tetragonal Ta-Co-Ni compound TaCo2Ni (I-4m2) by DFT-r2SCAN → Co–Ni nearest-neighbor distance 2.58 angstrom, Ta–Co nearest-neighbor distance 2.58 angstrom
tetragonal PbMgSnBr6 (lead magnesium tin bromide) (P42nm) by r²SCAN+rVV10 → Mg–Br nearest-neighbor distance 2.68 angstrom, Sn–Br nearest-neighbor distance 2.94 angstrom, Pb–Br nearest-neighbor distance 3.00 angstrom
Zr2SnC MAX phase (P63/mmc) by DFT-r2SCAN → Zr–C nearest-neighbor distance 2.31 angstrom, Zr–Sn nearest-neighbor distance 3.10 angstrom
CaPdSn3 (I4mm) by DFT-r2SCAN → Pd–Sn nearest-neighbor distance 2.58 angstrom, Ca–Sn nearest-neighbor distance 3.49 angstrom
Ni8Pt2Ge (C2/m) by DFT-r2SCAN → shortest Ni–Ni bond length 2.46 angstrom, Ni–Ge nearest-neighbor distance 2.47 angstrom, Ni–Pt nearest-neighbor distance 2.50 angstrom
triclinic LiBaNpF8 (lithium barium neptunium fluoride) (P1) by r²SCAN+U → Li–F nearest-neighbor distance 1.85 angstrom, Np–F nearest-neighbor distance 2.07 angstrom, Ba–F nearest-neighbor distance 2.62 angstrom
orthorhombic Y-Ru-Rh-Zn compound Y2RuRhZn (Imm2) by DFT-r2SCAN → Ru–Zn nearest-neighbor distance 2.58 angstrom, Rh–Zn nearest-neighbor distance 2.62 angstrom, Y–Rh nearest-neighbor distance 2.87 angstrom
cubic Eu3AsBr3 (Pm-3m) by r²SCAN+rVV10 → Eu–As nearest-neighbor distance 3.04 angstrom, Eu–Br nearest-neighbor distance 3.04 angstrom
tetragonal Sc-Ti-Ga compound ScTiGa6 (P4/mmm) by DFT-r2SCAN → shortest Ga–Ga bond length 2.79 angstrom, Ti–Ga nearest-neighbor distance 2.81 angstrom, Sc–Ga nearest-neighbor distance 2.84 angstrom
orthorhombic Nb-V-Mo compound Nb3VMo4 (Pmmm) by DFT-r2SCAN → V–Mo nearest-neighbor distance 2.69 angstrom, Nb–Mo nearest-neighbor distance 2.71 angstrom
tetragonal RhPt12Sb3 (rhodium platinum antimonide) (P4/mmm) by DFT-r2SCAN → Pt–Sb nearest-neighbor distance 2.73 angstrom, shortest Pt–Pt bond length 2.79 angstrom, Rh–Pt nearest-neighbor distance 2.79 angstrom
cubic Y-Sc-Mg compound YScMg4 (F-43m) by DFT-r2SCAN → shortest Mg–Mg bond length 2.97 angstrom, Sc–Mg nearest-neighbor distance 3.48 angstrom, Y–Mg nearest-neighbor distance 3.49 angstrom
trigonal Ti3TaC2As2 (P3m1) by DFT-r2SCAN → Ti–C nearest-neighbor distance 2.18 angstrom, Ta–C nearest-neighbor distance 2.21 angstrom, Ti–As nearest-neighbor distance 2.60 angstrom
VW2 (I4/mmm) by DFT-r2SCAN → V–W nearest-neighbor distance 2.68 angstrom
Ba3Al2Ge2 (C2/m) by DFT-r2SCAN → Al–Ge nearest-neighbor distance 2.56 angstrom, Ba–Ge nearest-neighbor distance 3.35 angstrom, Ba–Al nearest-neighbor distance 3.49 angstrom
monoclinic SrIn2Ge (strontium indium germanide) (P21/m) by DFT-r2SCAN → In–Ge nearest-neighbor distance 2.72 angstrom, Sr–In nearest-neighbor distance 3.37 angstrom
trigonal Ba3InSn2O9 (barium indium tin oxide) (P-3m1) by DFT-r2SCAN → Sn–O nearest-neighbor distance 2.05 angstrom, In–O nearest-neighbor distance 2.14 angstrom, Ba–O nearest-neighbor distance 2.94 angstrom
monoclinic MnSc2Se4 (manganese scandium selenide) (C2/m) by DFT-r2SCAN → Sc–Se nearest-neighbor distance 2.65 angstrom, Mn–Se nearest-neighbor distance 2.66 angstrom
trigonal SrAs2O6 (P-31m) by DFT-r2SCAN → As–O nearest-neighbor distance 1.84 angstrom, Sr–O nearest-neighbor distance 2.52 angstrom
monoclinic KBaBP2O8 (Cc) by DFT-r2SCAN → B–O nearest-neighbor distance 1.45 angstrom, P–O nearest-neighbor distance 1.51 angstrom, Ba–O nearest-neighbor distance 2.63 angstrom, K–O nearest-neighbor distance 2.73 angstrom
monoclinic Rb2AuH3 (rubidium gold hydride) (C2/c) by DFT-r2SCAN → Au–H nearest-neighbor distance 1.67 angstrom, Rb–H nearest-neighbor distance 2.84 angstrom
tetragonal BeGeAs2 (I-42d) by DFT-r2SCAN → Be–As nearest-neighbor distance 2.26 angstrom, Ge–As nearest-neighbor distance 2.43 angstrom
monoclinic Ba-Zn-Ga compound Ba3Zn4Ga2 (C2/m) by DFT-r2SCAN → Zn–Ga nearest-neighbor distance 2.56 angstrom, Ba–Zn nearest-neighbor distance 3.34 angstrom
monoclinic CrAsTe4 (P2/m) by r²SCAN+rVV10 → Cr–Te nearest-neighbor distance 2.67 angstrom, As–Te nearest-neighbor distance 2.85 angstrom
rhombohedral Pt2In14Ga3O8F15 (R-3) by DFT-r2SCAN → Ga–O nearest-neighbor distance 1.86 angstrom, Ga–F nearest-neighbor distance 1.89 angstrom, In–F nearest-neighbor distance 2.17 angstrom, In–O nearest-neighbor distance 2.26 angstrom, Pt–In nearest-neighbor distance 2.58 angstrom
cubic CoAlCr4S8 (cobalt aluminum chromium sulfide) (F-43m) by DFT-r2SCAN → Al–S nearest-neighbor distance 2.27 angstrom, Co–S nearest-neighbor distance 2.28 angstrom, Cr–S nearest-neighbor distance 2.38 angstrom
tetragonal Sr-Pd-Ga-Al compound Sr2Pd3GaAl4 (P-4m2) by DFT-r2SCAN → Pd–Al nearest-neighbor distance 2.55 angstrom, Ga–Al nearest-neighbor distance 2.59 angstrom, Sr–Al nearest-neighbor distance 3.33 angstrom
tetragonal CsInO2 (cesium indium oxide) (I-42d) by DFT-r2SCAN → In–O nearest-neighbor distance 2.06 angstrom, Cs–O nearest-neighbor distance 3.04 angstrom
monoclinic Hf4Zr3N8 (hafnium zirconium nitride) (C2/m) by DFT-r2SCAN → Hf–N nearest-neighbor distance 2.17 angstrom, Zr–N nearest-neighbor distance 2.26 angstrom
tetragonal Hf-Mo-Ir compound Hf2MoIr (P4/mmm) by DFT-r2SCAN → Hf–Ir nearest-neighbor distance 2.84 angstrom, Hf–Mo nearest-neighbor distance 2.84 angstrom
trigonal Mg-Ga compound Mg7Ga2 (P-31m) by DFT-r2SCAN → Mg–Ga nearest-neighbor distance 2.97 angstrom, shortest Mg–Mg bond length 3.01 angstrom
Ba2GaIrO6 (Fm-3m) by DFT-r2SCAN → Ir–O nearest-neighbor distance 1.99 angstrom, Ga–O nearest-neighbor distance 2.01 angstrom, Ba–O nearest-neighbor distance 2.83 angstrom